{"formula": "CdSiMoO6", "sg": "P312, No. 149", "xc": "r2SCAN meta-GGA", "unit cell volume [Å³]": 101.5, "number of atoms in the cell": 9}
{"formula": "V2WRh", "sg": "P4/mmm", "xc": "rSCAN", "volume of the unit cell (4 atoms) [Å³]": 55.94}